Computed values

formula	symmetry	theory	result
K2Ga4O7	P-31m	DFT (r2SCAN)	mean Bader charge (K) 0.84 e; mean Bader charge (Ga) 1.95 e; mean Bader charge (O) -1.35 e
rhombohedral Sr4RhO6	No. 167	DFT (r2SCAN)	mean Bader charge (Sr) 1.57 e; mean Bader charge (Rh) 1.45 e; mean Bader charge (O) -1.29 e
tetragonal Cm2GeMoO8	No. 82	DFT (r2SCAN)	mean Bader charge (Cm) 2.23 e; mean Bader charge (Ge) 2.44 e; mean Bader charge (Mo) 2.79 e; mean Bader charge (O) -1.21 e
La3Ru2Ga9	Immm	DFT (r2SCAN)	mean Bader charge (La) 1.36 e; mean Bader charge (Ru) -0.77 e; mean Bader charge (Ga) -0.28 e
orthorhombic CaLa2Te4	No. 63	r2SCAN+rVV10	mean Bader charge (Ca) 1.52 e; mean Bader charge (La) 1.74 e; mean Bader charge (Te) -1.25 e
monoclinic BiSn4Te2Se	No. 10	r2SCAN+rVV10	mean Bader charge (Bi) -0.37 e; mean Bader charge (Sn) 0.63 e; mean Bader charge (Te) -0.63 e; mean Bader charge (Se) -0.88 e
tetragonal SrBiMn2O6	No. 107	r2SCAN+U	mean Bader charge (Sr) 1.64 e; mean Bader charge (Bi) 1.93 e; mean Bader charge (Mn) 1.92 e; mean Bader charge (O) -1.23 e
tetragonal Ba2MgAgAu	No. 129	DFT (r2SCAN)	mean Bader charge (Ba) 1.18 e; mean Bader charge (Mg) 1.22 e; mean Bader charge (Ag) -2.20 e; mean Bader charge (Au) -1.39 e
BaCu3Zn	P21/m	DFT (r2SCAN)	mean Bader charge (Ba) 1.26 e; mean Bader charge (Cu) -0.35 e; mean Bader charge (Zn) -0.22 e
monoclinic Tl2Pa3Se8	No. 12	r2SCAN+rVV10	mean Bader charge (Tl) 0.63 e; mean Bader charge (Pa) 2.14 e; mean Bader charge (Se) -0.96 e
rhombohedral Ga3Sn(BO3)4	No. 155	DFT (r2SCAN)	mean Bader charge (Ga) 2.09 e; mean Bader charge (Sn) 2.00 e; mean Bader charge (B) 2.43 e; mean Bader charge (O) -1.50 e
MgPd2Sb2	Pmmn	DFT (r2SCAN)	mean Bader charge (Mg) 1.61 e; mean Bader charge (Pd) -0.83 e; mean Bader charge (Sb) 0.02 e
hexagonal TmPt2Sn	No. 194	DFT (r2SCAN)	mean Bader charge (Tm) 1.78 e; mean Bader charge (Pt) -1.22 e; mean Bader charge (Sn) 0.66 e
hexagonal La10Si3Sb3	No. 189	DFT (r2SCAN)	mean Bader charge (La) 1.14 e; mean Bader charge (Si) -1.97 e; mean Bader charge (Sb) -1.80 e
orthorhombic V6FeRu5	No. 71	DFT (r2SCAN)	mean Bader charge (V) 1.05 e; mean Bader charge (Fe) -0.38 e; mean Bader charge (Ru) -1.19 e
hexagonal Nb2Ni3Al	No. 194	DFT (r2SCAN)	mean Bader charge (Nb) 0.86 e; mean Bader charge (Ni) -1.09 e; mean Bader charge (Al) 1.54 e
tetragonal Sc5PdAg4	No. 123	DFT (r2SCAN)	mean Bader charge (Sc) 1.56 e; mean Bader charge (Pd) -1.74 e; mean Bader charge (Ag) -1.51 e
orthorhombic Mg3Cu2Ga3	No. 63	DFT (r2SCAN)	mean Bader charge (Mg) 1.57 e; mean Bader charge (Cu) -0.99 e; mean Bader charge (Ga) -0.91 e
rhombohedral Cm6TeO12	No. 148	DFT (r2SCAN)	mean Bader charge (Cm) 2.11 e; mean Bader charge (Te) 3.34 e; mean Bader charge (O) -1.33 e
monoclinic C9H7AgN2	No. 4	r2SCAN+rVV10	mean Bader charge (Ag) 0.56 e; mean Bader charge (C) 0.18 e; mean Bader charge (N) -1.28 e; mean Bader charge (H) 0.06 e
La3Ni4Ge2	C2/m	DFT (r2SCAN)	mean Bader charge (La) 1.48 e; mean Bader charge (Ni) -0.67 e; mean Bader charge (Ge) -0.87 e
hexagonal Mg3CuGa3Ge2	No. 189	DFT (r2SCAN)	mean Bader charge (Mg) 1.61 e; mean Bader charge (Cu) -0.99 e; mean Bader charge (Ga) -0.18 e; mean Bader charge (Ge) -1.64 e
monoclinic TlCdInBr4	No. 11	r2SCAN+rVV10	mean Bader charge (Tl) 0.69 e; mean Bader charge (Cd) 0.98 e; mean Bader charge (In) 0.77 e; mean Bader charge (Br) -0.61 e
tetragonal Mg4Pt15In	No. 123	DFT (r2SCAN)	mean Bader charge (Mg) 1.66 e; mean Bader charge (Pt) -0.52 e; mean Bader charge (In) 1.14 e